DFT results

Ta4NiGa [P4/nbm]; r²SCAN; excess of the states just below the Fermi level over those just above 30.8 %; density of states on the side that has fewer 0.46 per eV per atom